Computed values

Within DFT-r2SCAN, GaMg2CuS4 (space group #121) is found to have an average volume per atom of 20.6 Å^3/atom.